Formula; Symmetry; Functional; μ_0M_s [T]; Spin polarisation at the Fermi level [%]
Ti6CrCo5; Cmmm; DFT (r2SCAN); 0.22; 60
TiFe2Ni9; P4/mmm; DFT (r2SCAN); 0.95; -61